hexagonal YScCSe (P6̄m2, No. 187) / PBEsol / lowest optical phonon at the zone centre (negative if imaginary): 83.31 cm⁻¹
hexagonal AgYZn₄ (P6/mmm, No. 191) / PBEsol / lowest optical phonon at the zone centre (negative if imaginary): 72.78 cm⁻¹ / resistivity from phonons at 300 K (in the basal plane): 18.89 μΩ cm / resistivity from phonons at 300 K (along c): 26.65 μΩ cm / electron-phonon coupling constant λ: 0.526 / electrons' mean free path at 300 K: 6.273 nm
rhombohedral Y₃C₂ (R3̄m, No. 166) / LDA / lowest optical phonon at the zone centre (negative if imaginary): 77.37 cm⁻¹
rhombohedral GeTiO₃ (R3̄, No. 148) / r2SCAN / lowest optical phonon at the zone centre (negative if imaginary): 107.4 cm⁻¹ / mean lattice thermal conductivity at 300 K: 11.00 W/(m K) / lattice thermal conductivity across the c axis at 300 K: 15.60 W/(m K) / mean lattice thermal conductivity at 300 K with a single isotope of each element: 11.11 W/(m K)